Calculations on monoclinic AgSb2Se4 [C2/m] with r2SCAN+rVV10 yield a D(EF) of 0.35 per eV per atom.

With DFT (r2SCAN), we obtain for orthorhombic La3Ag4Sn2Ge2 [Immm] a D(EF) of 0.25 per eV per atom.

With DFT (r2SCAN), we obtain for tetragonal Rb2AgCl2F2 [I4/mmm] a D(EF) of 0.12 per eV per atom.

With DFT (r2SCAN), we obtain for La3Rh2Zn9 [Immm] a D(EF) of 0.49 per eV per atom.

With DFT (r2SCAN), we obtain for cubic Sr2RhTiO6 [Fm-3m] a D(EF) of 0.28 per eV per atom.

With DFT (r2SCAN), we obtain for hexagonal MnRh3Ge2 [P63/mmc] a D(EF) of 0.42 per eV per atom.

With DFT (r2SCAN), we obtain for ScTi2Pt3 [P2/m] a D(EF) of 0.58 per eV per atom.

Calculations on rhombohedral Ca3BiO6 [R-3] with DFT (r2SCAN) yield a D(EF) of 0.67 per eV per atom.

With DFT (r2SCAN), we obtain for rhombohedral Ca3Mg2Ni13 [R-3m] a D(EF) of 0.71 per eV per atom.

With r2SCAN+rVV10, we obtain for tetragonal BaLaMn2Se5 [P4/mmm] a D(EF) of 0.12 per eV per atom.

With DFT (r2SCAN), we obtain for tetragonal MoPt3 [I4/mmm] a D(EF) of 0.66 per eV per atom.

Calculations on tetragonal Y5InGe2 [I4/mcm] with DFT (r2SCAN) yield a D(EF) of 0.52 per eV per atom.